Simulation summary

Calculations on BaIrRh$_{2}$In$_{4}$ intermetallic in R$\bar{3}$m, No. 166 with PBEsol+DMFT yield an electronic specific heat coefficient of 10.584 mJ/(mol K²).
Calculations on La$_{4}$RuZn$_{2}$ intermetallic in C2/m, No. 12 with r²SCAN yield a convex hull distance ΔE$_{hull}$ of 50 meV/atom, a cohesive energy of 3.85 eV per atom, a density of states at the Fermi energy of 1.03 per eV per atom, a band value of the electronic specific heat coefficient of 17.01 mJ/(mol K²) and a density ρ of 6.68 g/cm^3.
Calculations on GaAl2N2P in P21 with r²SCAN yield a lowest zone-centre optic mode frequency (negative when imaginary) of 145.8 1/cm, an average linear CTE at 300 K of 3.546 ×10⁻⁶ K⁻¹, an overall Grueneisen parameter (T = 300 K) of 0.730, a constant-pressure heat capacity at 300 K of 108.00 J/(mol K) and a S(298.15 K) of 91.98 J/(mol K).
Calculations on Pr$_{5}$Si$_{4}$ (praseodymium silicide) in P4$_{1}$2$_{1}$2, No. 92 with r²SCAN yield a convex hull distance ΔE$_{hull}$ of 0.0 meV/atom, a density of states at the Fermi energy of 0.69 per eV per atom, a band value of the electronic specific heat coefficient of 14.67 mJ/(mol K²), a density ρ of 5.56 g/cm^3 and a net magnetic moment excluding 4f moments of 1.96 μB per formula unit. As measured, Pr5Si4 (P41212) has a density of 5.829 g/cm³ (X-ray).
With r2SCAN+U, we obtain for BaBi$_{3}$Fe$_{3}$TiO$_{12}$ in R3, No. 146 a lattice vibrational entropy at 50 K of 46 J/(mol K), a lattice vibrational entropy at 100 K of 134 J/(mol K), a lattice vibrational entropy at 200 K of 316 J/(mol K), a lattice vibrational entropy at 298 K of 464 J/(mol K), a lattice vibrational entropy at 600 K of 776 J/(mol K) and a lattice vibrational entropy at 1000 K of 1022 J/(mol K).
Calculations on YPdGa$_{2}$Al$_{4}$ intermetallic in P4/mmm, No. 123 with r²SCAN yield a convex hull distance ΔE$_{hull}$ of 0.0 meV/atom, a cohesive energy of 4.12 eV per atom, a density of states at the Fermi energy of 0.18 per eV per atom, a band value of the electronic specific heat coefficient of 3.36 mJ/(mol K²) and a density ρ of 5.08 g/cm^3.
Calculations on Ba$_{8}$RhPd$_{5}$ intermetallic in I$\bar{4}$, No. 82 with r²SCAN yield a convex hull distance ΔE$_{hull}$ of 33 meV/atom, a cohesive energy of 3.47 eV per atom, a density of states at the Fermi energy of 0.61 per eV per atom, a band value of the electronic specific heat coefficient of 20.0 mJ/(mol K²) and a density ρ of 6.21 g/cm^3.
Calculations on Zr$_{3}$TiC$_{2}$Sn$_{2}$ in P3m1, No. 156 with PBEsol+DMFT yield an electronic specific heat coefficient of 10.648 mJ/(mol K²).
Calculations on Ni$_{3}$Pt$_{12}$Al intermetallic in P4/mmm, No. 123 with r²SCAN yield a convex hull distance ΔE$_{hull}$ of 22 meV/atom, a cohesive energy of 5.60 eV per atom, a density of states at the Fermi energy of 1.23 per eV per atom, a band value of the electronic specific heat coefficient of 46.2 mJ/(mol K²), a density ρ of 18.34 g/cm^3 and a formation energy with SOC of -0.223 eV per atom.
Calculations on the (101) surface of VCo4Al5 in P4/mmm (11.0 Å film) with PBEsol+DMFT yield an electronic specific heat coefficient of 51.35 mJ/(mol K²).
Calculations on Fe$_{2}$AgAl$_{3}$ intermetallic in P4/mmm, No. 123 with PBEsol+DMFT yield an electronic specific heat coefficient of 25.596 mJ/(mol K²).
With r²SCAN, we obtain for Cu$_{2}$InSeS$_{2}$ in Cc, No. 9 a convex hull distance ΔE$_{hull}$ of 3 meV/atom, a cohesive energy of 3.61 eV per atom, a density of states at the Fermi energy of 0.51 per eV per atom, a band value of the electronic specific heat coefficient of 7.20 mJ/(mol K²) and a density ρ of 5.11 g/cm^3.
With r2SCAN, harmonic, at constant volume, we obtain for barium digermanate (BaGe$_{2}$O$_{5}$) in Cmce, No. 64 a molar heat capacity at constant volume at 298 K (harmonic, r²SCAN) of 148.8 J/(mol K).
Calculations on Er$_{10}$Ru$_{10}$C$_{19}$ (erbium ruthenium carbide) in Cm, No. 8 with r²SCAN yield a convex hull distance ΔE$_{hull}$ of 0.0 meV/atom, a density of states at the Fermi energy of 0.34 per eV per atom, a band value of the electronic specific heat coefficient of 31.2 mJ/(mol K²) and a density ρ of 9.93 g/cm^3.
Calculations on amorphous zinc tellurium oxide (Zn$_{0.19}$Te$_{0.81}$O$_{1.81}$) with r2SCAN+rVV10 (remark: a learned potential made the glass) yield a vibrational entropy at 300 K of 2.95 k_B per atom and an energy of zero-point motion of 60.5 meV/atom.
Calculations on HfNbSeSTe$_{2}$ in P3m1, No. 156 (superlattice with 1/1 periodicity) with PBEsol+DMFT yield an electronic specific heat coefficient of 13.056 mJ/(mol K²).